Calculated properties

compound	space group	method	result
Ga2Sn2S5	Pna2_1	r2SCAN	B/G 1.63; longitudinal wave velocity 3.47 km/s; transverse sound velocity 2.02 km/s; average acoustic velocity 2.24 km/s; θD 231 K; minimum lattice contribution to the thermal conductivity 0.50 W m⁻¹ K⁻¹
Ni12Ga3Al	P4/mmm	r2SCAN	net magnetization 0.2 Bohr magnetons per atom